Computed values

GGA-PBEsol gives trigonal Cd2SSe (space group P3m1) a cell volume V of 105.1 Å³ and a number of formula units Z of 1.
r²SCAN predicts that YAg2 (space group I4/mmm) has a cell volume V (Z = 2) of 127.4 Å³ and a volume per atom of 21.23 Å³.
SevenNet-l3i5 (machine-learned potential) gives rhombohedral Ba2CaRu3O9 (space group R-3m) a cell volume V (hexagonal axes) of 621.3 Å³, a number of formula units Z of 3 and a volume per atom of 13.81 Å³.
LDA gives HfTiN2 (space group P4/mmm) a cell volume V of 41.07 Å³, a number of formula units Z of 1 and a volume per atom of 10.27 Å³.
r²SCAN gives monoclinic Sc6Co3As2P (space group C2) a cell volume V of 408.7 Å³ and a number of atoms in the cell of 24.
r²SCAN gives monoclinic Y3NiPd2 (space group P21/m) a cell volume V (12 atoms) of 258.8 Å³.
r²SCAN gives orthorhombic Zr2FeSb2 (space group Pmc21) a cell volume V (10 atoms) of 215.7 Å³.
r2SCAN+U gives ZnFe3O2(PO4)2 (space group P21/m) a cell volume V of 355.2 Å³, a number of atoms in the cell of 32 and a volume per atom of 11.10 Å³.